Compound & Space group & Functional & Remark & Result \\
\hline
hexagonal magnesium(0001) contact on cubic ScPtSb(110) & - & r2SCAN+rVV10 with HSE06 band edges & this method failed a lab check: a barrier's change between two metals on one substrate & electron barrier 0.636 eV; hole barrier 0.141 eV \\
NaNiZr₂F₁₁ & C2/m, No. 12 & r2SCAN+U & - & field gradient Vzz (Na) 1.87 ×10²¹ V/m²; field gradient's asymmetry (Na) 0.07; quadrupole coupling size (Na) 4.69 MHz; highest NQR line (Na) 2.35 MHz; field gradient Vzz (Ni) -0.93 ×10²¹ V/m²; field gradient's asymmetry (Ni) 0.19 \\
Be₂Zn₃S₅ & R3m, No. 160 & DFT-HSE06 & - & mean electron mass 0.40 electron masses \\
TaV5Ir2 & P-4m2 & DFT-r2SCAN & - & resistivity times mean free path along worst axis 14.6 ×10⁻¹⁶ Ω m² \\